Calculated properties

Ag2InGaSe4 (space group I-4), holes / HSE06 + spin-orbit coupling / maximum PF/τ at room temperature with a Seebeck coefficient of at least 100 μV/K in magnitude 6.7 ×10¹⁰ W/(m K² s)
CuAl (space group Pmmn) / r²SCAN / main component Vzz of the EFG tensor at Cu -0.44 ×10²¹ V/m² / ηQ(Cu) 0.26 / absolute value of the nuclear quadrupole coupling constant of copper 2.34 MHz / highest ν_NQR(Cu) 1.18 MHz / main component Vzz of the EFG tensor at Al -1.10 ×10²¹ V/m² / ηQ(Al) 0.53
Li2SrGeS4 (space group I-42m, No. 121), substitutional Eu on the Sr site, in the growth that favours it most / r2SCAN with HSE06 band edges / energy of formation for net charge +2 with the electron chemical potential at the VBM -0.01 eV / energy of formation for net charge +1 with the electron chemical potential at the VBM -0.79 eV / energy of formation for net charge 0 with the electron chemical potential at the VBM -0.03 eV
Pb2Pa2O7 (space group Cmmm, No. 65) / r²SCAN / electron effective mass mn* (density of states) 1.7 m_e / conduction band effective density of states Nc at room temperature 5.5e+19 per cm³ / ΔE to next CB 0.45 eV / effective mass of holes 0.95 m_e / hole density-of-states effective mass 1.5 m_e / valence band effective density of states Nv at room temperature 4.5e+19 per cm³
YNiF5 (space group C2/c, No. 15) / r2SCAN+U / bulk-to-shear modulus ratio 2.57 / longitudinal wave velocity 6.14 km/s / transverse elastic wave velocity vt 3.11 km/s / average sound speed v_avg 3.49 km/s / ΘD 428 K / glass limit of κ_lat 1.2 W/(m·K)
CuBS2 (space group I-42d), -0.8% biaxial strain in the (100) plane / r²SCAN / volume per atom 14 A^3/atom
SrCaZnAs2 (space group Cmc21, No. 36) / r2SCAN+rVV10 and r2SCAN / average energy of the polar longitudinal-optic modes 26 meV
PrInO3 (space group Pnma, No. 62), substitutional Mg on the In site / r2SCAN with HSE06 band edges / emission linewidth at room temperature for electron capture by the 0 charge state 0.58 eV
Y3Ni4Al2 (space group C2/m), (010) surface, ending in Y3Ni4Al2 over Y3Ni4Al2 / r²SCAN / work function Φ 3.8 eV
Sc13Os3Br16 (space group Pnnm, No. 58) / r2SCAN+rVV10 / scandium 3d density of states at the Fermi energy per eV per scandium atom 0.59 / osmium 5d density of states at the Fermi energy per eV per osmium atom 0.044 / bromine 4p density of states at the Fermi energy per eV per bromine atom 0.046
RbCo(SO4)2 (space group P-1, No. 2) / r2SCAN+U / average Bader volume of Rb 26.3 Å³ / average Bader volume of Co 7.5 Å³ / average Bader volume of S 3.5 Å³ / average Bader volume of O 15.3 Å³
CdTe (space group P6422, No. 181) / r²SCAN / fixed-lattice dE_CBM/dT at room temperature -0.05 meV/K / zero-point renormalization of the conduction band minimum at fixed lattice parameters -14 meV / conduction band edge shift at room temperature (fixed lattice) -26 meV
delafossite CuInO2, In 3d5/2 photoelectron line / HSE / binding energy with respect to the top of the valence band 440.99 eV
BiSbTe3 (space group R3m) / r2SCAN+rVV10 / bulk modulus 30 GPa
Y10Sn3Te3 (space group P-62m, No. 189) / r²SCAN / N(EF) 0.54 per eV per atom
Ti2TaNi9 (space group P4/mmm) / r²SCAN / wavelength of the reflectance dip 530 nm / reflectivity at the dip 61 %
C20H12F2N4O4 (space group C2/c, No. 15) / rVV10 / shortest center-to-vertex distance in the N coordination polyhedron 1.337 angstrom / distance from N to its farthest first-shell neighbor 1.355 angstrom
La3O4F (space group R-3m, No. 166) / r²SCAN / computed smallest direct band-gap energy Eg,dir 4.40 eV
Pm-3m TiIr3(110) on C2/m SrBi2O4(100) / r2SCAN+rVV10 with HSE06 band edges (remark: this method failed a lab check: a barrier's change between two metals on one substrate) / Schottky barrier height for electrons 0.668 eV / Schottky barrier height for holes 2.87 eV
AgAuF2 (space group R-3m, No. 166) / r²SCAN / main component Vzz of the EFG tensor at Ag -6.44 ×10²¹ V/m² / ηQ(Ag) 0.00 / main component Vzz of the EFG tensor at F 15.0 ×10²¹ V/m² / ηQ(F) 0.00
K2SrUSe4 (space group P2/m, No. 10) / r2SCAN+rVV10 shifted to the HSE06 gap / principal refractive index at 589 nm (axis inclined 34° to c) 2.07 / refractive index at 589 nm in a direction 16° from the a axis 2.24 / b-axis refractive index at 589 nm 2.26
BaAgZn (space group P63/mmc, No. 194) / r²SCAN / elastic stiffness constant C11 52.4 GPa / elastic stiffness constant C12 40.4 GPa / elastic stiffness constant C13 25.0 GPa / elastic stiffness constant C33 37.1 GPa / elastic stiffness constant C44 10.7 GPa
rhombohedral RbNdO2(0001) on a hexagonal ZnO(0001)B substrate, fit 3 / r2SCAN+rVV10 / work of separation per unit area 1.25 J/m2 / minimum distance across the interface d_min 1.87 angstrom
Hf3RhZn2 (space group P4/mmm, No. 123) / r²SCAN / volume-normalized absorption cross section of a small nanosphere in water (400–700 nm) 17 μm²/μm³ / volume-normalized absorption cross section of a small nanosphere in water (700–1350 nm) 4.5 μm²/μm³